* Cl (space group Cmce), +0.75% uniaxial strain along [100]: HSE06+D3 longest distance from Cl to its first shell of neighbours 1.971 Å, mean transverse strain -0.319 %